Computed values

Calculations on Mg3Y3Pd2Au intermetallic [P-62m] with DFT (r2SCAN) yield a unit cell volume of 197.7 Å³ and a number of atoms in the cell of 9.

Calculations on WZrC2 (tungsten zirconium carbide) [P-6] with HSE03 yield a unit cell volume (Z = 3) of 144.4 Å³.

Calculations on TlTaS2 [P-6m2] with r2SCAN+rVV10 yield a unit cell volume (Z = 1) of 87.32 Å³.

Calculations on zinc-blende GaAs [F-43m] with r2SCAN+D3(BJ) yield a unit cell volume of 180.6 Å³ and a number of atoms in the cell of 8.

Calculations on LaCoSi [P4/nmm] with DFT (r2SCAN) yield a unit cell volume (Z = 2) of 121.4 Å³.

With DFT (PBEsol), we obtain for pre-perovskite PbTiO3 [I4/m] a unit cell volume of 577.4 Å³ and a number of formula units Z of 8.

With PET-OMAD-S (machine-learned potential), we obtain for YO2 (yttrium oxide) [P-1] a unit cell volume (9 atoms) of 118.2 Å³.

With N12, we obtain for W2AuSe4 (tungsten gold selenide) [Fd-3m] a unit cell volume of 1185 Å³, a number of atoms in the cell of 56 and a volume per atom of 21.15 Å³.

Calculations on Ti3Al2 intermetallic [C2/m] with DFT (PBEsol) yield a unit cell volume of 160.6 Å³ and a number of atoms in the cell of 10.

With PBE+D3, we obtain for RbBi [P4/mmm] a unit cell volume (Z = 1) of 72.90 Å³.

Calculations on B20-type MnGe with MACE-MPA-0 (machine-learned potential) yield a unit cell volume (8 atoms) of 107.5 Å³.

Calculations on Ca2Ir2In intermetallic [Immm] with DFT (r2SCAN) yield a unit cell volume of 221.0 Å³ and a number of atoms in the cell of 10.